Calculated properties

formula, space group, method, result
Sc2LaN3, "P-3m1, #164", PET-OMat-S (machine-learned potential), unit cell volume (Z = 1) 82.04 Å³; volume per atom 13.67 Å³
CdZn3Be2Se3STe2, "P1, #1", GGA-PBEsol, unit cell volume 268.5 Å³; number of formula units Z 1; volume per atom 22.37 Å³
HgI2Br, P1, rVV10, cell volume V (Z = 2) 300.4 Å³
Mo4TiSc, "F-43m, #216", PET-MAD-S 1.6 (machine-learned potential), cell volume V 418.4 Å³; number of atoms in the cell 24
ThCa2SiN4, "I-42d, #122", r²SCAN, cell volume 433.3 Å³; number of formula units Z 4; volume per atom 13.54 Å³
Mg2YbAs2, "P-3m1, #164", r²SCAN, unit-cell volume (5 atoms) 113.8 Å³
TiMnSe4, "C2/m, #12", r2SCAN+rVV10, unit cell volume (Z = 2) 259.0 Å³; volume per atom 21.58 Å³
α-quartz SiO2, -, MACE-MPA-0+D3(BJ) (machine-learned potential), cell volume 113.8 Å³; number of atoms in the cell 9; volume per atom 12.65 Å³
BaAgBi, P63/mmc, PET-OMat-S (machine-learned potential), cell volume V 206.2 Å³; number of formula units Z 2; volume per atom 34.36 Å³
LaPtPb3, I4mm, N12, unit cell volume (10 atoms) 283.0 Å³
SnCuPd2, "Fm-3m, #225", r²SCAN, unit cell volume 247.1 Å³; number of atoms in the cell 16
Ag16Cd7Ge8IrTe8Se24, "P1, #1", r2SCAN+rVV10, unit-cell volume 1718 Å³; number of atoms in the cell 64
AlB3P2Sb2, "Pm, #6", GGA-PBE, cell volume (Z = 1) 136.3 Å³
Ag4SBr2, "P21/m, #11", r2SCAN+rVV10, unit cell volume 329.6 Å³; number of formula units Z 2
C9H4IN3S2, P21/c, HSE06+D3, cell volume (76 atoms) 1089 Å³
Ga2AgPtSr, "P4/nmm, #129", GGA-PBEsol, volume of the unit cell (Z = 2) 202.6 Å³
TiCa4O5, "R-3m, #166", r²SCAN, conventional cell volume (hexagonal axes) 386.7 Å³; number of formula units Z 3
La7GaNb24O72, P1, GGA-PBEsol, conventional cell volume 1440 Å³; number of formula units Z 1
CoNaRbO3, "C2/c, #15", r2SCAN+U, unit cell volume (24 atoms) 337.2 Å³
LaBiSc2O6, I-42m, GGA-PBE, volume of the conventional unit cell (20 atoms) 267.1 Å³
double perovskite MoMgBa2O6, -, MACE-MPA-0 (machine-learned potential), cell volume (40 atoms) 551.7 Å³
Cu2InGaSe4, I-42m, SevenNet-l3i5 (machine-learned potential), volume of the conventional unit cell 383.1 Å³; number of formula units Z 2
CuCsBr3, "I4/mmm, #139", GGA-PBEsol, unit cell volume (20 atoms) 582.4 Å³; volume per atom 29.12 Å³
CuSr2O3, "Immm, #71", r2SCAN+U, volume of the unit cell 174.0 Å³; number of atoms in the cell 12
ZnMgO2, "P-4m2, #115", GGA-PBEsol, unit cell volume 47.28 Å³; number of formula units Z 1
C2N4O4S3, "C2/c, #15", r2SCAN+D3(BJ), unit-cell volume (Z = 4) 775.4 Å³; volume per atom 14.91 Å³
BiGaAg3Ni3, "Pmm2, #25", GGA-PBEsol, unit cell volume 127.9 Å³; number of atoms in the cell 8; volume per atom 15.99 Å³
Ni3Zn2O8, "P4332, #212", r2SCAN+U, cell volume (Z = 4) 519.0 Å³
ScZr5, Cm, HSE, unit cell volume (Z = 2) 283.1 Å³; volume per atom 23.59 Å³
MgCaAsCl, "R-3m, #166", r2SCAN+D3(BJ), "cell volume (hexagonal axes, 24 atoms) 580.9 Å³; volume per atom 24.20 Å³"
AgLiTeBr6, "R3, #146", rVV10, "volume of the conventional unit cell (hexagonal axes, 27 atoms) 774.4 Å³"
Cu2YAs2, "P-3m1, #164", r²SCAN, volume of the unit cell (5 atoms) 92.91 Å³